Computed values

- Cr4CuNiSe8 [F-43m, cubic]: r2SCAN Cu 3d projected DOS at the Fermi level (states/eV per Cu atom) 0.16, Ni 3d projected DOS at the Fermi level (states/eV per Ni atom) 2.09, Cr 3d projected DOS at the Fermi level (states/eV per Cr atom) 0.20, Se 4p projected DOS at the Fermi level (states/eV per Se atom) 0.22
- AsBi2SeY4 [P2/m, monoclinic]: r2SCAN+rVV10 bare Drude plasma energy 3.46 eV, lowest principal unscreened plasma frequency 3.33 eV, lowest volume plasmon energy E_p 15.61 eV, percentage of solar radiation absorbed by an opaque slab 62 %, daylight transmittance of a 10 nm film 42 %, spectral width of the hyperbolic regime 0.00 eV
- NiPSi [F-43m, cubic]: PBEsol DOS near E_F (about ±0.2 eV) 0.584 states/eV per atom, Fermi velocity averaged over the Fermi surface 5.277 10⁵ m/s, unscreened plasma energy averaged over polarisation directions 6.098 eV, ρ × λ (directional average) 8.153 10⁻¹⁶ Ω m²
- SrLaGaO4 [Cmcm], (100) surface: r2SCAN specific surface energy 1.15 J/m²
- Nb/Si(110) metal-semiconductor junction: r2SCAN with HSE06 band edges φ_Bn 0.32 eV, φ_Bp 0.80 eV [experimental value: Nb on Si: Schottky barrier for electrons = 0.57 eV (5e+16 carriers per cm³, n-type, no sputter cleaning before Nb deposition), Schottky barrier for holes = 0.41 eV (p-type Si)]
- Ca3Lu8O16Sr [Pmc2_1, orthorhombic]: r2SCAN calculated electronic band gap 4.05 eV
- Co4FeNi [P3m1, trigonal]: PBEsol cell volume per atom 10.5 Å3/atom
- Sr2LaCu3O6 [P4/mmm]: r2SCAN electron DOS mass m_de 2.0 m0, N_c at 300 K 6.9e+19 per cm³, E(next same-spin CB) − E(lowest CB) 0.00 eV, m_h* 5.2 m0, hole density-of-states effective mass 12 m0, effective density of states in the valence band at 300 K 1.1e+21 per cm³